DFT results

At the r²SCAN level, CsCl-type AgY(1 1 0) surface (terminated by AgY over AgY) shows an average surface stress (fxx + fyy)/2 (positive in tension) of 1.0 N/m.
At the r²SCAN level, the (101) surface of Li2TiF6 [P42/mnm] (ending in LiF over F) shows an average surface stress (fxx + fyy)/2 (positive in tension) of -0.2 N/m.